Calculated properties

Within r2SCAN+rVV10, MgWO4 (magnesium tungstate) (C2/c, No. 15) (T = 600 K) is found to have a lattice contribution to the thermal conductivity of 2.7 W m⁻¹ K⁻¹, a lattice thermal conductivity κ_l in the absence of isotopic disorder of 2.7 W m⁻¹ K⁻¹, a lattice thermal conductivity of a polycrystal with 100 nm grains of 2.4 W m⁻¹ K⁻¹, a lattice heat diffusivity of 0.84 mm²/s, a ρc_v of 3.21 MJ/(m³ K) and an anharmonic phonon linewidth as a percentage of phonon frequency (weighted by heat capacity) of 6.1.

Within r2SCAN+rVV10, CuPdF4 (P21/c, No. 14) (T = 300 K) is found to have a lattice contribution to the thermal conductivity of 4.0 W m⁻¹ K⁻¹, a lattice thermal conductivity κ_l in the absence of isotopic disorder of 4.0 W m⁻¹ K⁻¹, a lattice thermal conductivity of a polycrystal with 100 nm grains of 3.5 W m⁻¹ K⁻¹, a lattice heat diffusivity of 1.4 mm²/s, a ρc_v of 2.76 MJ/(m³ K) and an anharmonic phonon linewidth as a percentage of phonon frequency (weighted by heat capacity) of 3.3.

Within r2SCAN+U, double perovskite barium nickel tungstate (T = 300 K) is found to have a lattice contribution to the thermal conductivity of 6.2 W m⁻¹ K⁻¹, a lattice thermal conductivity κ_l in the absence of isotopic disorder of 6.3 W m⁻¹ K⁻¹, a lattice thermal conductivity of a polycrystal with 100 nm grains of 4.4 W m⁻¹ K⁻¹, a lattice heat diffusivity of 2.5 mm²/s, a ρc_v of 2.53 MJ/(m³ K) and an anharmonic phonon linewidth as a percentage of phonon frequency (weighted by heat capacity) of 1.4.

Within r2SCAN+rVV10, Rb3NaTh2S6 (C2/m, No. 12) (T = 300 K) is found to have a lattice thermal conductivity κ_L in the a direction of 1.7 W m⁻¹ K⁻¹, a lattice thermal conductivity along [010] of 1.5 W m⁻¹ K⁻¹ and a κ_L along c of 1.7 W m⁻¹ K⁻¹.